Calculated properties

## amorphous In35Sn34Zn31 oxide
r2SCAN+rVV10 results
remark: a learned potential made the glass
density: 6.473 g/cm^3
Young modulus: 110.707 GPa
average cation coordination: 5.326
mean bond length: 2.084 Å
formation energy E$_{f}$: -1.717 eV per atom

## SrGeF6 (R-3)
r2SCAN results
band gap pressure coefficient: 61.8 meV/GPa
computed band gap volume deformation potential: -0.63 eV
computed derivative of the smallest direct gap with respect to ln V: -0.91 eV
K: 10.2 GPa

## LiCa2Br5 (Cmcm)
r2SCAN+rVV10 results
ΔH$_{f}$: -2.09 eV per atom

## PF$_{5}$ (P6$_{3}$/mmc)
HSE06+BSE results
binding energy of the lowest Q = 0 exciton: 3.842 eV
lowest bright exciton energy: 7.092 eV
index of refraction n at a wavelength of 589 nm accounting for electron-hole attraction: 1.381

## Sn$_{2}$Mg$_{4}$Ba (1 0 0) (P4$_{2}$/mnm), terminated by a half layer of Ba, with Mg beneath
r2SCAN results
surface energy: 0.78 J m-2

## Eu$_{2}$SiSe$_{4}$ (P2$_{1}$/m)
HSE06 results
computed band gap: 1.84 eV

## GeAsS (Pnna)
r2SCAN+rVV10 and r2SCAN results
frequency of the strongest IR mode: 346 1/cm
integrated molar absorption coefficient of the strongest IR band: 101 km/mol
total IR intensity: 527 km/mol
highest polar longitudinal optical phonon frequency: 415 1/cm

## GeZrO$_{3}$ (R3m)
r2SCAN results
remark: doubtful: two programs disagree under PBEsol
ΔH$_{f}$: -2.66 eV per atom